First-principles data

Hg$_2$WO$_4$ (#15)
functional: r2SCAN
rigidity modulus: 19.3 GPa
modulus of elasticity: 52.7 GPa
Poisson's ratio ν: 0.36
ρ: 9.39 g cm⁻³
bulk modulus of elasticity: 50.5 GPa
universal anisotropy index (5G_V/G$_R$ + K$_V$/K$_R$ − 6): 5.1

LaPdGaAl (#160), (11-20) slab, 8.5-Å-thick slab
functional: r2SCAN
surface energy per unit area: 1.26 J/m²

Zr$_6$NiIr$_5$ (#71)
functional: r2SCAN
Zr 4d partial density of states at the Fermi level per eV per Zr atom: 0.63
Ni 3d partial density of states at the Fermi level per eV per Ni atom: 0.32
Ir 5d partial density of states at the Fermi level per eV per Ir atom: 0.46

Hf$_3$Zr$_2$Fe$_2$ (#12)
functional: r2SCAN
DOS(E$_F$) (with SOC): 0.95 per eV per atom
cohesive energy including spin-orbit coupling: 5.53 eV atom⁻¹

LaPt$_2$Ga$_2$ (#139)
functional: r2SCAN
Ga 4s orbital occupancy per atom: 1.1
barycentre of the filled part of the Ga 4s band referenced to the Fermi energy: -7.18 eV
Ga 4p orbital occupancy per atom: 2.2
barycentre of the filled part of the Ga 4p band referenced to the Fermi energy: -3.26 eV

Ba$_3$Ag$_3$Au$_2$ (#63)
functional: r2SCAN
heat of formation: -0.51 eV atom⁻¹

Au$_2$Zn$_3$Al (#63)
functional: r2SCAN
average Bader volume per Au atom: 23.7 Å3
average Bader volume per Zn atom: 16.9 Å3
average Bader volume per Al atom: 8.8 Å3

AgCuNpCl$_6$ (#163)
functional: r2SCAN+U+rVV10
E_above_hull: 16 meV/atom
ρ: 4.76 g cm⁻³
SOC-corrected formation energy: -1.456 eV atom⁻¹

Ba$_2$PdCuAl$_6$ (#166)
functional: r2SCAN
bulk resistivity times mean free path along the axis where the product is largest: 31.2 ×10⁻¹⁶ Ω m²

Pd2ZnIn2 (P-3m1)
functional: r2SCAN
Pd 4d partial density of states at the Fermi level per eV per Pd atom: 0.16
Zn 3d partial density of states at the Fermi level per eV per Zn atom: 0.008
In 5s partial density of states at the Fermi level per eV per In atom: 0.065
In 5p partial density of states at the Fermi level per eV per In atom: 0.35

orthorhombic Ni$_2$Si(001) with a tetragonal NbAs(001) overlayer
functional: r2SCAN+rVV10
minimum interfacial distance: 2.30 Å

Cd$_2$In$_4$Sn$_2$AsP$_7$ (#8)
functional: r2SCAN+rVV10
average volume per atom: 25.6 Å³ per atom

C14H13NO (Pc)
functional: r2SCAN+rVV10
electron effective mass along [010]: 1.3 mₑ
electron mass 6° off the c-axis: 2.9 mₑ
electron eff. mass (6° off the (100) normal): 7.5 mₑ

Cu$_2$SiSe$_3$ (#9), holes
functional: r2SCAN with spin–orbit coupling
remark: The undoped crystal's own electrons and holes change the coefficient by 10 μV/K or more up to 10¹⁸ per cm³ at 600 K and up to 10¹⁹ at 900 K, and the second set's often at heavier doping and lower temperature too. Those values, of which some even have their sign reversed, hang on the gap, and on giving electrons and holes the same relaxation time. r2SCAN usually makes a gap too narrow. HSE06 gives these bands a gap of 1.37 eV
Seebeck coefficient at 600 K and a carrier concentration of 1e+18 cm⁻³: 655 uV/K
Seebeck coefficient at 600 K and a carrier concentration of 1e+19 cm⁻³: 470 uV/K
Seebeck coefficient at 600 K and a carrier concentration of 1e+20 cm⁻³: 279 uV/K
Seebeck coefficient at 600 K and a carrier concentration of 1e+21 cm⁻³: 118 uV/K

LaMgON (#29)
functional: r2SCAN
m$_e$* along c: 0.70 mₑ
effective mass of electrons along the crystallographic a axis: 0.83 mₑ
electron effective mass along [010]: 31 mₑ

Hf2TiRu3 (P4/mmm)
functional: r2SCAN
real part of the dielectric function at 633 nm: 15
imaginary part of the dielectric constant at a wavelength of 633 nm: 28

In4GaAl3Te8I4Br4 (P3m1)
functional: r2SCAN+rVV10 with independent particles and HSE06's gap, at long wavelengths
zero-frequency birefringence at the independent-particle level: 0.043
index of refraction n(λ → ∞) at the independent-particle level: 2.41

trigonal Te(10-10) with a tetragonal MgSiAs$_2$(001) overlayer
functional: r2SCAN+rVV10
separation work: 0.80 J/m²
minimum interfacial distance: 2.48 Å
dipole potential step across the interface: 0.33 eV

CaPt$_4$B (#191)
functional: r2SCAN
unscreened Drude plasma energy: 4.49 eV
smallest principal Drude plasma energy ħω_p: 4.01 eV
energy of the lowest plasmon mode: 19.77 eV
plasmonic quality factor −ε$_1$/ε$_2$ at 633 nm: 0.23
absorptance averaged over the solar spectrum in the opaque limit: 39 %
T$_{lum}$ (film thickness 10 nm): 26 %

ZrPd$_2$Pt (#63)
functional: r2SCAN
average net Bader charge per Zr atom: 1.87 e
average net Bader charge per Pd atom: -0.46 e
average net Bader charge per Pt atom: -0.94 e

rock-salt TiN (Fm-3m)
functional: r2SCAN
unscreened plasma energy ħω_pl: 7.9 eV
⟨v_F²⟩^(1/2): 0.74 ×10⁶ m/s
Allen–Dynes logarithmically averaged phonon energy: 34 meV
λ-weighted rms phonon frequency √⟨ω²⟩: 41 meV
λ⟨ω²⟩: 1300 meV²
energy below which phonons contribute 50% of the EPC constant λ: 29 meV
lab value: plasma energy = 7 eV

LaGaSnGe (Pmmm)
functional: r2SCAN
small-sphere absorption in water over the 400–700 nm range: 13 μm²/μm³
small-sphere absorption in water over the 700–1350 nm range: 2.6 μm²/μm³

La4Sb3Te (I4/mmm)
functional: r2SCAN+rVV10
K$_0$: 59 GPa

Co5Ga6 (Immm)
functional: r2SCAN
RMS Fermi velocity v$_F$,rms: 3.16 10⁵ m/s
ħω_p,a: 2.87 eV
plasma frequency ω$_p$ along b: 2.82 eV
plasma energy along the c direction: 3.00 eV